* Mg2AgGaAl in P21/m: DFT-r2SCAN bulk elastic modulus 63 GPa
* RbTa(PO4)2 in C2/m: DFT-r2SCAN bulk elastic modulus 33 GPa
* LiCa2Mn2P3 in P63/mmc: DFT-r2SCAN bulk elastic modulus 61 GPa
* NiZnGe in I4/mmm: DFT-r2SCAN bulk elastic modulus 121 GPa
* Zr2Ga in I4/mcm: DFT-r2SCAN bulk elastic modulus 112 GPa
* SmAuAs2 in Pnma: DFT-r2SCAN bulk elastic modulus 77 GPa
* Ba2GaVO6 in Fm-3m: PET-OMAD-S (machine-learned potential) bulk elastic modulus 162 GPa
* V3Rh2 in I4/mmm: DFT-r2SCAN bulk elastic modulus 211 GPa